When LiCa2SbTe4 (I4/mmm) is calculated with rev-vdW-DF2, the volumetric mass density is 4.91 g cm⁻³, the ΔE vs. competing phases is 33 meV atom⁻¹ and the electronic density of states at the Fermi level N(E$_F$) is 0.01 per eV per atom.